Simulation summary

We ran r²SCAN on rhombohedral Li<sub>5</sub>Tl<sub>2</sub> (R-3m) and found that its EFG V<sub>zz</sub> (Tl) is -4.30 ×10²¹ V/m² and its thallium electric field gradient (EFG) asymmetry parameter is 0.00.

When orthorhombic ZrAu<sub>2</sub>Zn<sub>2</sub> (Cmcm) is calculated with r²SCAN, the EFG V<sub>zz</sub> (Zr) is -2.43 ×10²¹ V/m², the zirconium electric field gradient (EFG) asymmetry parameter is 0.02, the magnitude of C<sub>Q</sub>(Zr) is 10.3 MHz and the frequency of the uppermost Zr NQR line is 3.10 MHz.

When Sr4Rh (Fdd2) is calculated with r²SCAN, the EFG V<sub>zz</sub> (Rh) is -1.38 ×10²¹ V/m² and the rhodium electric field gradient (EFG) asymmetry parameter is 0.35.

When monoclinic C<sub>16</sub>H<sub>12</sub>N<sub>6</sub>O<sub>2</sub> (P2<sub>1</sub>/c) is calculated with r2SCAN+rVV10, the EFG V<sub>zz</sub> (O) is 16.5 ×10²¹ V/m², the oxygen electric field gradient (EFG) asymmetry parameter is 0.24, the magnitude of C<sub>Q</sub>(O) is 10.2 MHz and the frequency of the uppermost O NQR line is 3.04 MHz.

We ran r2SCAN+rVV10 on rhombohedral LaZnGeBr (R-3m) and found that its EFG V<sub>zz</sub> (La) is 3.29 ×10²¹ V/m², its lanthanum electric field gradient (EFG) asymmetry parameter is 0.00, its magnitude of C<sub>Q</sub>(La) is 16.4 MHz, its frequency of the uppermost La NQR line is 3.51 MHz, its EFG V<sub>zz</sub> (Zn) is 0.90 ×10²¹ V/m² and its zinc electric field gradient (EFG) asymmetry parameter is 0.00.

We ran r²SCAN on orthorhombic La<sub>3</sub>Ni<sub>2</sub>Cu<sub>2</sub>Ge<sub>2</sub>Si<sub>2</sub> (Immm) and found that its EFG V<sub>zz</sub> (Si) is 0.43 ×10²¹ V/m² and its silicon electric field gradient (EFG) asymmetry parameter is 0.06.

We ran r²SCAN on tetragonal CrPt<sub>12</sub>In<sub>3</sub> (P4/mmm) and found that its EFG V<sub>zz</sub> (Cr) is 1.34 ×10²¹ V/m², its magnitude of C<sub>Q</sub>(Cr) is 4.84 MHz and its frequency of the uppermost Cr NQR line is 2.43 MHz.

When Y3Mg2RhPt2Zn (Amm2) is calculated with r²SCAN, the EFG V<sub>zz</sub> (Zn) is 3.21 ×10²¹ V/m², the zinc electric field gradient (EFG) asymmetry parameter is 0.34, the magnitude of C<sub>Q</sub>(Zn) is 9.47 MHz and the frequency of the uppermost Zn NQR line is 2.78 MHz.

We ran r²SCAN on Sr2CuAu4Ge3 (P-4m2) and found that its EFG V<sub>zz</sub> (Sr) is -0.36 ×10²¹ V/m², its magnitude of C<sub>Q</sub>(Sr) is 2.67 MHz, its frequency of the uppermost Sr NQR line is 0.445 MHz, its EFG V<sub>zz</sub> (Cu) is 3.12 ×10²¹ V/m² and its copper electric field gradient (EFG) asymmetry parameter is 0.00.

We ran r2SCAN+rVV10 on monoclinic TlInS (P2<sub>1</sub>/m) and found that its EFG V<sub>zz</sub> (Tl) is -9.68 ×10²¹ V/m², its thallium electric field gradient (EFG) asymmetry parameter is 0.94, its EFG V<sub>zz</sub> (In) is -11.4 ×10²¹ V/m², its indium electric field gradient (EFG) asymmetry parameter is 0.06, its magnitude of C<sub>Q</sub>(In) is 212 MHz and its frequency of the uppermost In NQR line is 35.4 MHz.

We ran r2SCAN+rVV10 on monoclinic MnVTe<sub>3</sub> (P2<sub>1</sub>/m) and found that its EFG V<sub>zz</sub> (Mn) is -0.63 ×10²¹ V/m², its manganese electric field gradient (EFG) asymmetry parameter is 0.28, its magnitude of C<sub>Q</sub>(Mn) is 5.00 MHz, its frequency of the uppermost Mn NQR line is 1.48 MHz, its EFG V<sub>zz</sub> (V) is 1.53 ×10²¹ V/m² and its vanadium electric field gradient (EFG) asymmetry parameter is 0.15.

When tetragonal KVNiAs<sub>2</sub> (I-4m2) is calculated with r²SCAN, the EFG V<sub>zz</sub> (K) is -1.25 ×10²¹ V/m², the potassium electric field gradient (EFG) asymmetry parameter is 0.00, the magnitude of C<sub>Q</sub>(K) is 1.83 MHz, the frequency of the uppermost K NQR line is 0.914 MHz, the EFG V<sub>zz</sub> (V) is 4.38 ×10²¹ V/m² and the vanadium electric field gradient (EFG) asymmetry parameter is 0.00.